Computed values

HfSi5Mo2Ru4 [I4/mmm] was studied in PBEsol, where its conventional cell volume equals 322.8 Å³ and its number of formula units Z equals 2.